Computed values

Calculations on ScCo (Pm-3m) with r²SCAN yield a Curie–Weiss temperature of 388 K. With r²SCAN, we obtain for triclinic calcium silver fluoride CaAgF6 (P-1) a Curie–Weiss temperature of -113 K. With r2SCAN+U, we obtain for KFeMo2O8 (P-3m1) a Curie–Weiss temperature of -3.1 K. Calculations on Ni2MnCl6 (C2/m) with r2SCAN+U+rVV10 yield a Curie–Weiss temperature of 5.3 K.